Simulation summary

r2SCAN shifted to the HSE06 gap + spin-orbit coupling gives bismuth tetrathiophosphate (BiPS4) [Ibca] a computed onset above band gap of 0.09 eV, an onset of direct absorption at 10 per μm of 2.39 eV, a direct absorption at 589 nm of 2.6 per μm and an efficiency of an ideal solar cell 0.5 μm thick by direct absorption of 22.4 %.
r2SCAN with HSE06 band edges gives an O-on-F antisite defect in yttrium oxide fluoride (YOF) [Pnma] a zero phonon line (electron capture at charge 0) of 5.35 eV, a relaxation energy (electron capture at charge 0) of 1.47 eV, a mean phonon energy (electron capture at charge 0) of 45 meV, a lower bound on the Huang Rhys factor (electron capture at charge 0) of 32.4 and an emission peak if radiative (electron capture at charge 0) of 3.88 eV.
r2SCAN+rVV10 gives C8H3F2NO [P212121] an energy above hull of 391 meV/atom, a cohesive energy of 5.47 eV/atom and a density of 1.75 g/cm³.
DFT (r2SCAN) predicts that tungsten tetraboride (WB4) [P63/mmc] has a volume of 8.3 Å³/atom.
TM gives NaSr4Ta3O12 [Im-3m] (remark: doubtful: it includes the strain energy of another functional's geometry) a formation energy of -2.97 eV/atom.
When HgGa2S4 (I-4) is measured, the smallest direct gap is 2.84 eV (thiogallate, 300 K, optical). hybrid DFT (HSE06) gives defect chalcopyrite HgGa2S4 [I-4] a computed least direct gap of 2.70 eV.
DFT (r2SCAN) gives SrMnCoP2 [I-4m2] a computed band gap of 0.00 eV.
DFT (r2SCAN) predicts that the 119Sn Mössbauer spectrum of LaCu2SnN [Cmcm] has an isomer shift against CaSnO3 or SnO2 (Sn) of 1.92 mm/s, a quadrupole splitting (Sn) of 1.76 mm/s, a field gradient Vzz (Sn) of -21.2 ×10²¹ V/m² and a field gradient's asymmetry (Sn) of 0.06.
HSE06 + spin-orbit coupling gives electrons in the conduction band of BaLaAgO3 [P21/m] a Seebeck coefficient at 900 K (doping 1e+18 per cm³) of -717 μV/K, a Seebeck coefficient at 900 K (doping 1e+19 per cm³) of -519 μV/K, a Seebeck coefficient at 900 K (doping 1e+20 per cm³) of -325 μV/K and a Seebeck coefficient at 900 K (doping 1e+21 per cm³) of -150 μV/K.
DFT (PBEsol) gives GdCuAs2 [P4/nmm] a plasma energy (carriers by spin, each) of 3.4 eV, a states at Fermi level (carriers by spin, each) of 0.12 per eV per atom, an electron phonon coupling lambda (carriers by spin, each) of 0.34 and a transport electron phonon coupling (carriers by spin, each) of 0.65.
hybrid DFT (HSE06) gives TlAgHgSe3 [Cm] a formation energy of -0.28 eV/atom.
SevenNet-l3i5 (machine-learned potential) predicts that ordered La3Zn2Al0.5Ga0.5 [I4/mmm] has a formation energy of -0.37 eV/atom.